DFT results

Al<sub>2</sub>CoReTa<sub>2</sub> (space group C2/m) by DFT-r2SCAN => cell volume 178.3 Å³, number of atoms in the cell 12